Calculated properties

We ran RPA@r2SCAN on Ni2In-type F₂Sr (space group P6₃/mmc) and found that its E − E_fluorite is 149.2 meV atom⁻¹.